DFT results

Calculations on Sr2MnAlO6 (P4/mmm) with SevenNet-l3i5 (machine-learned potential) yield a volume of the conventional unit cell (Z = 1) of 114.7 Å³ and a volume per atom of 11.47 Å³.